First-principles data

r2SCAN meta-GGA predicts that the (211) TaReOsAl surface in #216 has a surface formation energy of 3.22 J m-2. BEEF-vdW predicts that the (11-20) ordered Cd0.6Hg0.4Se0.2Te0.8 surface in #160 (9.1-Å-thick slab) (remark: doubtful: it includes the strain energy of another functional's geometry) has a surface formation energy of 0.19 J m-2. r2SCAN meta-GGA predicts that the (210) In4SnS4 surface in #205 has a surface formation energy of 0.60 J m-2. r2SCAN meta-GGA predicts that the (107) surface of HfTe in I41md has a surface formation energy of 1.17 J m-2. r2SCAN meta-GGA predicts that the (110) Sr3Cu2O5 surface in #71 (terminated by a half layer of O, with Sr3Cu2O3 beneath) has a surface formation energy of 0.99 J m-2. r2SCAN meta-GGA predicts that the (310) surface of AgGaS2 in P2/m (remark: perhaps lowered by a distortion) has a surface formation energy of 0.24 J m-2. r2SCAN meta-GGA gives the (01-12) InPF6 surface in #166 a surface formation energy of 0.07 J m-2. r2SCAN meta-GGA predicts that the (311) rock-salt MgTe surface (remark: perhaps lowered by a distortion) has a surface formation energy of 0.39 J m-2.